{"compound": "BaCaFeRuO6", "space_group": "R3", "method": "r2SCAN", "unit cell volume (hexagonal axes) [Å³]": 366.3, "number of atoms in the cell": 30}
{"compound": "Ag2GaBSeS3", "space_group": "P1", "method": "LDA", "unit cell volume [Å³]": 147.6, "number of atoms in the cell": 8}
{"compound": "Ga4AlAs5", "space_group": "Imm2", "method": "PET-OMat-S (machine-learned potential)", "unit cell volume [Å³]": 475.2, "number of formula units Z": 2}
{"compound": "Mg3BeS4", "space_group": "P-43m", "method": "HSE06", "unit cell volume [Å³]": 163.0, "number of formula units Z": 1}
{"compound": "Li3Au", "space_group": "P63/mmc", "method": "r2SCAN", "unit cell volume [Å³]": 125.3, "number of atoms in the cell": 8}
{"compound": "Tl3BO3", "space_group": "P63/m", "method": "MACE-MPA-0+D3(BJ) (machine-learned potential)", "unit cell volume [Å³]": 290.0, "number of atoms in the cell": 14, "volume per atom [Å³]": 20.72}
{"compound": "Cu5Ge", "space_group": "Cmmm", "method": "PET-MAD-S 1.6 (machine-learned potential)", "unit cell volume (Z = 2) [Å³]": 144.7, "volume per atom [Å³]": 12.06}
{"compound": "Fr5CuO2Te", "space_group": "P4/mmm", "method": "PBEsol", "unit cell volume [Å³]": 344.8, "number of formula units Z": 1, "volume per atom [Å³]": 38.31}
{"compound": "CsGaPH", "space_group": "P3m1", "method": "HSE06", "unit cell volume (Z = 1) [Å³]": 92.68, "volume per atom [Å³]": 23.17}
{"compound": "2H-WTe2", "method": "rVV10", "unit cell volume [Å³]": 159.8, "number of atoms in the cell": 6}
{"compound": "β-tin Si", "space_group": "I41/amd", "method": "rev-vdW-DF2", "unit cell volume [Å³]": 61.96, "number of atoms in the cell": 4, "volume per atom [Å³]": 15.49}
{"compound": "Au3SbO6", "space_group": "Cmmm", "method": "r2SCAN", "unit cell volume (Z = 2) [Å³]": 270.4}
{"compound": "Ti3Pd", "space_group": "Cmcm", "method": "r2SCAN", "unit cell volume (Z = 4) [Å³]": 261.6}
{"compound": "Ge3C", "space_group": "R3m", "method": "PBEsol", "unit cell volume (hexagonal axes, 12 atoms) [Å³]": 205.0}
{"compound": "Al2AmSe4", "space_group": "Cccm", "method": "r2SCAN+rVV10", "unit cell volume (Z = 4) [Å³]": 716.5}
{"compound": "Sr2MnO4", "space_group": "I4/mmm", "method": "PET-OMat-S (machine-learned potential)", "unit cell volume [Å³]": 187.2, "number of atoms in the cell": 14, "volume per atom [Å³]": 13.37}
{"compound": "MnCrB2", "space_group": "Amm2", "method": "PET-OMat-S (machine-learned potential)", "unit cell volume [Å³]": 66.67, "number of formula units Z": 2}
{"compound": "Zr2CN", "space_group": "Pnma", "method": "PET-MAD-S 1.6 (machine-learned potential)", "unit cell volume [Å³]": 200.9, "number of atoms in the cell": 16}
{"compound": "CuSbS2", "space_group": "Pnma", "method": "HSE06+D3", "unit cell volume (Z = 4) [Å³]": 315.2, "volume per atom [Å³]": 19.70}
{"compound": "Be15HgGe16P32", "space_group": "P-4", "method": "HSE06", "unit cell volume (Z = 1) [Å³]": 1132}
{"compound": "BaSrHfZrO6", "space_group": "C2/c", "method": "MACE-MPA-0+D3(BJ) (machine-learned potential)", "unit cell volume (40 atoms) [Å³]": 577.0}
{"compound": "Y3NiAg2", "space_group": "P4/mmm", "method": "MACE-MPA-0 (machine-learned potential)", "unit cell volume (6 atoms) [Å³]": 136.6, "volume per atom [Å³]": 22.77}
{"compound": "ordered AlSe0.75S0.25", "space_group": "P3m1", "method": "LDA", "unit cell volume (8 atoms) [Å³]": 185.9, "volume per atom [Å³]": 23.23}
{"compound": "Mg15Co", "space_group": "P-6m2", "method": "r2SCAN", "unit cell volume [Å³]": 344.2, "number of atoms in the cell": 16, "volume per atom [Å³]": 21.51}
{"compound": "Sc6Te3Se2S", "space_group": "C2/m", "method": "r2SCAN", "unit cell volume [Å³]": 537.8, "number of formula units Z": 2}
{"compound": "Lu2InGaC2O2", "space_group": "P3m1", "method": "SevenNet-0+D3(BJ) (machine-learned potential)", "unit cell volume [Å³]": 112.2, "number of formula units Z": 1, "volume per atom [Å³]": 14.02}
{"compound": "Pr2VB2", "space_group": "P42/mnm", "method": "PBE", "unit cell volume (Z = 4) [Å³]": 391.6, "volume per atom [Å³]": 19.58}
{"compound": "GaAlBSb3", "space_group": "Cm", "method": "PBEsol", "unit cell volume [Å³]": 298.6, "number of formula units Z": 2}
{"compound": "SrZn2Ga3", "space_group": "P6/mmm", "method": "r2SCAN", "unit cell volume (Z = 1) [Å³]": 117.3, "volume per atom [Å³]": 19.55}
{"compound": "SrSi2O2", "space_group": "P-3m1", "method": "r2SCAN", "unit cell volume (Z = 1) [Å³]": 85.30}
{"compound": "Li2FeS3", "space_group": "Cm", "method": "PBEsol", "unit cell volume (Z = 4) [Å³]": 439.3}
{"compound": "In2Si2O7", "space_group": "C2/m", "method": "PET-MAD-S 1.6 (machine-learned potential)", "unit cell volume [Å³]": 263.7, "number of formula units Z": 2, "volume per atom [Å³]": 11.98}